With PBEsol, we obtain for Al2PSb [P3m1, #156] a conventional cell volume of 98.12 Å³ and a number of formula units Z of 1.